Calculated properties

Within r²SCAN, Ba6Ge14NiO54Si9 in P3 is found to have a volume of the unit cell of 1137 Å³ and a number of formula units Z of 1.
CoGe4Ni in P4/mmm was studied in GGA-PBE, where its volume of the unit cell equals 92.77 Å³ and its number of atoms in the cell equals 6.
CsKCl2 in Cmcm was studied in PET-OMat-S (machine-learned potential), where its volume of the unit cell equals 602.0 Å³, its number of formula units Z equals 4 and its volume per atom equals 37.62 Å³.
O12ReTeW2 in Pmmm was studied in r²SCAN, where its volume of the unit cell equals 216.5 Å³ and its number of formula units Z equals 1.
Sb in Pm-3m was studied in PET-OMat-S (machine-learned potential), where its volume of the unit cell (1 atom) equals 29.63 Å³.
Within GGA-PBEsol, AgLa2Si3 in P-6m2 is found to have a volume of the unit cell of 131.7 Å³, a number of atoms in the cell of 6 and a volume per atom of 21.95 Å³.
Within PBEsol+D3, AuO2Sr in C2/m is found to have a volume of the unit cell (16 atoms) of 246.9 Å³.
AlCuIrNi in Pmmm was studied in LDA, where its volume of the unit cell (Z = 1) equals 47.68 Å³.
AuGaTe2 in P1 was studied in vdW-DF-cx, where its volume of the unit cell (4 atoms) equals 107.8 Å³.
Within GGA-PBEsol, Co6GaMn5 in Cmmm is found to have a volume of the unit cell of 266.7 Å³ and a number of atoms in the cell of 24.
Within r²SCAN, rock-salt HfC in Fm-3m is found to have a volume of the unit cell of 99.93 Å³ and a number of atoms in the cell of 8.
Within r²SCAN, CdInLiSeTe2 in Cm is found to have a volume of the unit cell (Z = 2) of 377.9 Å³.
GePb2Sn in Pmm2 was studied in HSE, where its volume of the unit cell equals 281.4 Å³, its number of formula units Z equals 2 and its volume per atom equals 35.17 Å³.
Within GGA-PBEsol, Al8CoCu2Ni5 in Cmmm is found to have a volume of the unit cell (Z = 2) of 381.9 Å³ and a volume per atom of 11.94 Å³.
HfAu3 in I4/mmm was studied in r²SCAN+SOC, where its volume of the unit cell (8 atoms) equals 143.1 Å³.
Within PBE+rVV10L, titanium in Im-3m is found to have a volume of the unit cell (2 atoms) of 34.05 Å³ and a volume per atom of 17.03 Å³.
N4NbTi3 in I4/mmm was studied in r²SCAN+SOC, where its volume of the unit cell (16 atoms) equals 157.2 Å³ and its volume per atom equals 9.822 Å³.
Within GGA-PBEsol, L12 GeNi3 is found to have a volume of the unit cell (4 atoms) of 43.83 Å³ and a volume per atom of 10.96 Å³.
Within rev-vdW-DF2, TiSn2S3Se3 in Cm is found to have a volume of the unit cell (18 atoms) of 425.6 Å³.
GeMo2 in P-31m was studied in r²SCAN, where its volume of the unit cell equals 167.2 Å³, its number of formula units Z equals 3 and its volume per atom equals 18.57 Å³.
Within r²SCAN, N5Th6 in C2/m is found to have a volume of the unit cell (Z = 2) of 415.6 Å³.
half-Heusler AsIrZr was studied in GGA-PBEsol, where its volume of the unit cell (Z = 4) equals 225.6 Å³ and its volume per atom equals 18.80 Å³.
Ge9Mn11N20 in I-4 was studied in r²SCAN, where its volume of the unit cell (80 atoms) equals 933.6 Å³.
CaCu2Sn2 in C2/m was studied in PET-MAD-S 1.6 (machine-learned potential), where its volume of the unit cell equals 211.2 Å³ and its number of formula units Z equals 2.